Simulation summary

* PdCo<sub>2</sub> (space group P-3m1, #164): r2SCAN meta-GGA total spin moment per formula unit 4.04 μB
* CuNiCo<sub>5</sub> (space group R3m, #160): r2SCAN meta-GGA (remark: another spin order may be lower) total spin moment per formula unit 9.84 μB
* Ir<sub>2</sub>MnGa (space group P4/mmm, #123): v2-sregTM (remark: other calculations of this phase find no net moment) total spin moment per formula unit 4.01 μB
* TiPbLiH<sub>6</sub> (space group P4/nmm, #129): DFT (PBE) (remark: another spin order may be lower) total spin moment per formula unit 0.89 μB
* MoCaBa<sub>2</sub>O<sub>6</sub> (space group Fm-3m, #225): r2SCAN+rVV10 total spin moment per formula unit 0.00 μB
* Cd<sub>2</sub>Hf<sub>4</sub>N (space group Fd-3m, #227): r2SCAN+rVV10 total spin moment per formula unit 0.00 μB
* AgNCl (space group Fddd, #70): r2SCAN+rVV10 total spin moment per formula unit 0.00 μB
* Fe<sub>2</sub>K<sub>3</sub>Cl<sub>9</sub> (space group R3m, #160): r2SCAN+U+rVV10 total spin moment per formula unit 0.00 μB
* Co<sub>7</sub>Zr (space group Fm-3m, #225): r2SCAN+SOC (remark: another spin order may be lower) total spin moment per formula unit 10.53 μB
* Fe6Al2N (space group P4/mmm): DFT (PBEsol) (remark: another spin order may be lower) total spin moment per formula unit 8.68 μB
* CoPdOTe (space group R3m, #160): DFT (PBEsol) (remark: another spin order may be lower) total spin moment per formula unit 2.34 μB
* kieserite-type MgSeO<sub>4</sub>·H<sub>2</sub>O: r2SCAN meta-GGA total spin moment per formula unit 0.00 μB